DFT results

ZnTi(SO4)3 (R3c) was studied in DFT-r2SCAN (remark: signs depend on the cell's orientation), where its piezoelectric stress coefficient (e15) equals 0.14 C/m², its piezoelectric stress coefficient (e22) equals 0.22 C/m², its piezoelectric stress coefficient (e31) equals 0.02 C/m² and its piezoelectric stress coefficient (e33) equals -0.14 C/m².
Within DFT (LDA), tetragonal Ru2HfSc2Y2Ba2As2O8 (I4/mmm, #139) is found to have a volume of 14 Å³/atom.
Within DFT-r2SCAN, cubic FrBH4 (F-43m, #216) is found to have a mean electron mass of 0.64 m_e.
Within DFT-r2SCAN, monoclinic Sr2PtSn2 intermetallic (C2/m, #12) is found to have a mean Bader charge (Sr) of 1.36 e, a mean Bader charge (Pt) of -1.52 e and a mean Bader charge (Sn) of -0.60 e.